According to r2SCAN+rVV10, LiAlO2 (space group I-42d) has a relative energy of the α-NaFeO2-type form of -47 meV per atom.